Simulation summary

1. Nb₃TaSi₃Ge [Pm]: vdW-DF-cx cell volume V 130.1 Å³, number of formula units Z 1, volume per atom 16.26 Å³
2. TiVBr6 [P1]: r2SCAN+U+rVV10 cell volume V (Z = 1) 226.1 Å³
3. FeP3N6 [Pna21]: r2SCAN+rVV10 cell volume V 441.6 Å³, number of formula units Z 4, volume per atom 11.04 Å³
4. PtSrSeO₆ [P312]: DFT (r2SCAN) cell volume V 119.7 Å³, number of formula units Z 1
5. TiHf₂N₃ [C2/m]: DFT-PBEsol cell volume V 257.9 Å³, number of formula units Z 4
6. MoSSe [Cm]: r2SCAN+rVV10 cell volume V (18 atoms) 348.7 Å³
7. CuIr₂Zr₃ [Cmmm]: DFT-PBEsol cell volume V 206.7 Å³, number of formula units Z 2
8. Rb₂TeSe₂ [Imm2]: r2SCAN+rVV10 cell volume V 331.5 Å³, number of atoms in the cell 10, volume per atom 33.15 Å³
9. ZnAlON [Pna21]: r2SCANh cell volume V (Z = 4) 176.6 Å³
10. MgPd4Zn2Ga [P4/mmm]: hybrid DFT (HSE06) cell volume V (8 atoms) 116.8 Å³
11. Ta2Al3Pb [Fmmm]: rVV10 cell volume V 549.1 Å³, number of formula units Z 4
12. SiBCP [R3m]: DFT (r2SCAN) cell volume V (hexagonal axes, Z = 3) 134.9 Å³
13. AgLuYO₂ [I4mm]: hybrid DFT (HSE06) cell volume V (10 atoms) 178.0 Å³, volume per atom 17.80 Å³
14. Mg₂PbSeTe₂ [Imm2]: PET-OMAD-S (machine-learned potential) cell volume V 417.9 Å³, number of atoms in the cell 12, volume per atom 34.83 Å³
15. InAl5As3Sb3 [P3m1]: HISS cell volume V (12 atoms) 319.7 Å³
16. Pt₂Ag₂O₇ [Fd3̄m]: DFT (r2SCAN) cell volume V (Z = 8) 1016 Å³, volume per atom 11.55 Å³
17. VCu₂BaS₄ [I222]: DFT-PBEsol cell volume V 340.8 Å³, number of atoms in the cell 16
18. Ni₃FeY₂Ge₄ [P4̄m2]: DFT (r2SCAN) cell volume V (10 atoms) 160.0 Å³
19. GaCo₄Pt₄ [I4/mmm]: DFT (LDA) cell volume V (18 atoms) 227.7 Å³
20. CuSbSn [F4̄3m]: DFT (r2SCAN) cell volume V (12 atoms) 276.7 Å³, volume per atom 23.06 Å³
21. rock-salt SnSb: revTPSS cell volume V 226.3 Å³, number of atoms in the cell 8
22. Au₂Ni₉Nd [R3̄m]: DFT-PBE cell volume V (hexagonal axes, 36 atoms) 485.3 Å³
23. SnAg₂Y₂ [P4/mbm]: DFT (r2SCAN) cell volume V 237.3 Å³, number of formula units Z 2
24. 4H-SiC: non-SCC DFTB (tight binding) cell volume V 84.37 Å³, number of atoms in the cell 8, volume per atom 10.55 Å³
25. Ru₂CaB₂ [I4/mmm]: DFT (r2SCAN) cell volume V (10 atoms) 155.0 Å³
26. AlGaPN [Pmm2]: PET-MAD-S 1.6 (machine-learned potential) cell volume V (4 atoms) 60.35 Å³, volume per atom 15.09 Å³
27. Al3P2As [C222]: PET-MAD-S 1.6 (machine-learned potential) cell volume V 511.0 Å³, number of atoms in the cell 24, volume per atom 21.29 Å³
28. HfZnO₃ [R3c]: MACE-MPA-0+D3(BJ) (machine-learned potential) cell volume V (hexagonal axes) 351.2 Å³, number of formula units Z 6
29. Ni₅RbSb₃ [Cmcm]: DFT (r2SCAN) cell volume V 657.0 Å³, number of formula units Z 4, volume per atom 18.25 Å³
30. cristobalite-type BAsO4 [I-4]: DFT-PBE cell volume V 143.8 Å³, number of atoms in the cell 12, volume per atom 11.98 Å³
31. AlIn₂N₂As [Pm]: PET-OMat-S (machine-learned potential) cell volume V 210.8 Å³, number of formula units Z 2
32. Al₂Au₂La [I4/mmm]: DFT (r2SCAN) cell volume V 210.1 Å³, number of formula units Z 2